Calculated properties

We ran r2SCAN on MgPd4Zn2Ge (space group P4/mmm) and found that its Pd 4d partial density of states at the Fermi level per eV per Pd atom is 0.24, its Zn 3d partial density of states at the Fermi level per eV per Zn atom is 0.007, its Ge 4s partial density of states at the Fermi level per eV per Ge atom is 0.13 and its Ge 4p partial density of states at the Fermi level per eV per Ge atom is 0.48.

We ran r2SCAN on Li4RuSiO6 (space group C2) and found that its nearest-neighbour Si–O distance is 1.79 angstrom, its nearest-neighbour Ru–O distance is 1.99 angstrom and its nearest-neighbour Li–O distance is 2.01 angstrom.

When a (10-11) slab of Tl2Nb6VCl18 (space group #148) (Cl-terminated, with V beneath and, on the other side, Cl-terminated, with 2 Cl beneath) is calculated with r2SCAN+U, the mean surface excess energy per unit area is 0.22 J/m2 and the mean direction-averaged surface stress (tensile positive) is -0.1 N/m.

We ran RS-DDH on AlBN2 (space group Pm) and found that its calculated lowest direct band-gap energy E_dir is 5.098 eV.

When the (001) surface of α-VO(TeO3) (space group P21/c) (ending in O over OTe, from the bulk band edges) is calculated with HSE06, the surface IP is 6.51 eV.

When FePtP (space group P4/nmm) is calculated with r2SCAN (remark: metallic, and in good metals electrons carry most of the heat), the B/G is 4.07, the longitudinal sound velocity is 4.10 km/s, the vt is 1.76 km/s, the average elastic wave velocity vm is 1.99 km/s, the TD is 251 K and the theoretical minimum κL is 0.76 W/(m·K).

We ran HSE06 on a (110) slab of ZnInSn (space group #216) (slab thickness = 13.9 Å) and found that its work function φ is 4.15 eV.

When palladium diselenide (PdSe2) (space group #60) is calculated with r2SCAN, the DOS(EF) is 0.57 per eV per atom.

When Ca6Ir7Al16 (space group #225) is calculated with r2SCAN, the G is 76.7 GPa, the elastic modulus is 191 GPa, the Poisson's ratio σ is 0.24, the ρ is 6.69 g cm⁻³, the bulk modulus under hydrostatic loading is 124 GPa and the AU is 0.04.

We ran r2SCAN with HSE06 band edges on an O self-interstitial (O_i) in BaSr2O3 (space group #71) (in the growth regime where the defect forms most readily) (remark: further charges may be stable) and found that its formation energy with the Fermi level at midgap is 1.09 eV.

When BaPtBi (space group #74) is calculated with r2SCAN+rVV10, the worst-axis resistivity scaling figure of merit ρ0 × λ is 130 ×10⁻¹⁶ Ω m².

We ran revPBE+D3 on K2Mn(SO4)2·2H2O (space group #2) (remark: D3 may have made this false; in its own antiferromagnetic order) and found that its net magnetization is 0.00 Bohr magnetons per atom.

We ran HSE06 with spin–orbit coupling on In2GeSe4 (space group #12) and found that its undoped conductivity σ divided by scattering time τ at 300 K is 6.7e-05 ×10¹⁸ per Ω m s, its undoped conductivity σ divided by scattering time τ at 600 K is 0.045 ×10¹⁸ per Ω m s and its undoped conductivity σ divided by scattering time τ at 900 K is 0.51 ×10¹⁸ per Ω m s.

We ran r2SCAN on Ca7Cu17O24 (space group Pm) and found that its band gap pressure coefficient is 18.3 meV/GPa, its calculated slope of Eg versus the natural logarithm of volume is -1.13 eV, its calculated slope of the minimum direct gap vs. ln(V/V0) is -1.40 eV, its log-log slope of magnetic moment versus volume is 0.01 and its bulk modulus under hydrostatic loading is 61.7 GPa.

When a substitutional C impurity at the O site (C_O) in lanthanum oxysulfate (La2O2(SO4)) (space group #15) (Wyck. 8f, x/a = 0.09, y/b = 0.37, z/c = 0.79) is calculated with HSE06 (remark: further charges may be stable), the ε(4+/2+) − Ev is 2.11 eV, the Ec − ε(4+/2+) is 4.69 eV, the ε(2+/-) − Ev is 3.30 eV, the Ec − ε(2+/-) is 3.49 eV, the ε(-/2-) − Ev is 3.60 eV and the Ec − ε(-/2-) is 3.19 eV.

We ran r2SCAN on Ca8Pt2Zn (space group #8) and found that its average Bader volume per Ca atom is 19.7 Å³, its average Bader volume per Pt atom is 59.6 Å³ and its average Bader volume per Zn atom is 61.2 Å³.